r2SCAN+rVV10 run on C13H18O2 (P-1, #2) finished: hole effective mass m_h* at 4° from [100] = 10 mₑ, m_h at 19° to the (001) plane normal = 20 mₑ
r2SCAN+rVV10 run on ZnIn2Te3Se (P1, #1) finished: hole eff. mass (17° from [1−10]) = 0.26 mₑ, effective hole mass along a direction tilted 17° from the c axis = 0.58 mₑ, hole eff. mass (27° from [110]) = 1.8 mₑ
r2SCAN+rVV10 run on VF5 (vanadium pentafluoride) (P2_1, #4) finished: hole effective mass along the b axis = 19 mₑ, hole eff. mass (15° from [101]) = 26 mₑ
r2SCAN+rVV10 run on Sb(HF2)F4 (C2/m, #12) finished: effective hole mass along a direction tilted 5° from the c axis = 2.2 mₑ, hole effective mass along the b axis = 4.6 mₑ, m_h at 5° to the (100) plane normal = 16 mₑ
r2SCAN+U run on FeOF (Pmn21) finished: m*_h,a = 1.4 mₑ, c-axis hole effective mass = 5.5 mₑ, hole effective mass along the b axis = 7.0 mₑ
r2SCAN run on Na7O2(PO4) (Ibam, #72) finished: m*_h,a = 6.6 mₑ, hole effective mass along the b axis = 34 mₑ
r2SCAN run on KS2O3 (Cc) finished: c-axis hole effective mass = 5.2 mₑ, hole effective mass along the b axis = 29 mₑ
r2SCAN+rVV10 run on C13H14N2O4S2 (P2_1, #4) finished: hole effective mass along the b axis = 1.5 mₑ